Compound & Symmetry & Theory & Result \\
\hline
FeRh₆Ir₅ & Immm & r²SCAN & resistivity times mean free path along worst axis 11.8 ×10⁻¹⁶ Ω m² \\
Tl₃AlCr₂Se₆ & C2/m & r²SCAN & resistivity times mean free path along worst axis 877 ×10⁻¹⁶ Ω m²; spin polarisation of current 66 % \\
La₃RuTe & Pnma & r2SCAN+rVV10 & resistivity times mean free path along worst axis 56.3 ×10⁻¹⁶ Ω m² \\
Y₃RhB₇ & Cmcm & r²SCAN & resistivity times mean free path along worst axis 47.7 ×10⁻¹⁶ Ω m² \\